DFT results

Calculations on BaCaLa2O5 (Immm) with OFR2 (remark: doubtful) yield a hole mass (harmonic mean over directions) of 0.990 m_e. With TASK, we obtain for indium orthoarsenate (I-4) (remark: doubtful) a hole mass (harmonic mean over directions) of 4.874 m_e. With DFT (LDA), we obtain for MgHg2Zn2S5 (C2221) a hole mass (harmonic mean over directions) of 0.321 m_e. Calculations on zinc zirconate (I4/mcm) with DFT-r2SCAN (remark: doubtful) yield a hole mass (harmonic mean over directions) of 1.165 m_e. Calculations on a 2D sheet of Hg6TeS3Se2 (biaxially strained in plane by +2.4%) with DFT-PBEsol yield a hole mass (harmonic mean over directions) of 0.253 m_e, an energy relative to the unstrained cell of 3.982 meV/atom and a mean in-plane stress, positive in tension of 0.909 N/m. With DFT-r2SCAN, we obtain for Sc2SeSF2 (P21/m) (periodic 4/4 multilayer) a hole mass (harmonic mean over directions) of 0.563 m_e. Calculations on InFeCl6 (P-1) with r2SCAN+rVV10 (remark: doubtful) yield a hole mass (harmonic mean over directions) of 1.392 m_e. Calculations on KBa2TaO5 (Immm) with DFT-r2SCAN (remark: doubtful) yield a hole mass (harmonic mean over directions) of 5.644 m_e. With DFT (LDA), we obtain for a sheet of C3NH5Br (P-1) (2 layers) a hole mass (harmonic mean over directions) of 5.767 m_e. With DFT-PBEsol, we obtain for brownmillerite-type Sr2In2O5 (remark: doubtful) a hole mass (harmonic mean over directions) of 0.748 m_e. Calculations on CdZn3SeTeS2 (Amm2) with DFT-PBEsol yield a hole mass (harmonic mean over directions) of 0.242 m_e, a shear modulus (Hill average) of 24.95 GPa, a Young's modulus (Hill average) of 66.05 GPa, a highest zone-centre vibration of the computed cell of 291.4 cm⁻¹, an energy of mixing from CdZn3SeTe3 and CdZn3SeS3 in the Amm2 structure of 6.031 meV/atom and a Poisson's ratio (Hill average) of 0.324. Calculations on In5AlP5Sb (Pmm2) (uniaxial strain ε = +2% along [100]) with DFT-r2SCAN (remark: doubtful) yield a hole mass (harmonic mean over directions) of 0.189 m_e. With vdW-DF, we obtain for Mg5TeSe4 (Immm) (+1% biaxial strain in the (100) plane) a hole mass (harmonic mean over directions) of 0.438 m_e. Calculations on NbOClBr2 (C2) with DFT (LDA) yield a hole mass (harmonic mean over directions) of 2.011 m_e. Calculations on a sheet of WMoSe2Te2 (Cm) (2 layers) with rVV10 (remark: doubtful) yield a hole mass (harmonic mean over directions) of 3.743 m_e. Calculations on LiY2C3O9F (P-6m2) with DFT-PBEsol yield a hole mass (harmonic mean over directions) of 1.675 m_e, a shear modulus (Hill average) of 45.61 GPa, a Young's modulus (Hill average) of 120.9 GPa, an elastic constant C11 of 222.1 GPa, an elastic constant C12 of 105.3 GPa and an elastic constant C13 of 45.36 GPa. Calculations on hexagonal SrNiO3 (P63/mmc) (+1.6% biaxial strain in the (11-20) plane) with DFT-PBEsol (remark: doubtful) yield a hole mass (harmonic mean over directions) of 3.338 m_e. With DFT-PBEsol, we obtain for Pb2ScNbO6 (P4/mmm) (remark: doubtful) a hole mass (harmonic mean over directions) of 0.453 m_e. With rVV10, we obtain for Ga2Se5 (C2/m) a hole mass (harmonic mean over directions) of 0.768 m_e, a shear modulus (Hill average) of 14.18 GPa, a Young's modulus (Hill average) of 35.61 GPa and a Poisson's ratio (Hill average) of 0.255. With DFT (LDA), we obtain for YAgSe2 (C2/m) a hole mass (harmonic mean over directions) of 0.306 m_e. With LMBJ, we obtain for orthorhombic mercury monoxide ((010) biaxial strain, ε = -1.6%) (remark: doubtful) a hole mass (harmonic mean over directions) of 1.568 m_e. With DFT (LDA), we obtain for γ-tellurium(IV) oxide (applied [010]–[100] shear of +2.25%) a hole mass (harmonic mean over directions) of 3.740 m_e. Calculations on Cd4Zn4Te3S5 (Cm) with DFT-r2SCAN yield a hole mass (harmonic mean over directions) of 0.419 m_e. Calculations on Cs2GeClBr3 (Immm) ((001) biaxial strain, ε = -1%) with DFT-PBEsol yield a hole mass (harmonic mean over directions) of 0.149 m_e, an energy relative to the unstrained cell of 1.194 meV/atom and a mean in-plane stress, positive in tension of -0.509 GPa.